Computed values

compound & case & theory & calculated energy band gap [eV] \\
\hline
diamond-cubic Ge & at the r2SCAN geometry & PBE0 & 1.3 \\